Calculated properties

Within r2SCAN meta-GGA, monoclinic CuGe2O5 in #10 is found to have a unit cell volume (Z = 10) of 772.8 Å³ and a volume per atom of 9.660 Å³. orthorhombic Cd2SrNaF8 in #47 was studied in r2SCAN meta-GGA, where its unit cell volume (Z = 1) equals 164.6 Å³ and its volume per atom equals 13.72 Å³. Within DFT (PBEsol), hexagonal Ag2Au3Ba in #191 is found to have a unit cell volume of 128.0 Å³, a number of formula units Z of 1 and a volume per atom of 21.34 Å³. HgBa2CuO4 in P4/mmm was studied in DFT (PBEsol), where its unit cell volume equals 144.2 Å³ and its number of formula units Z equals 1.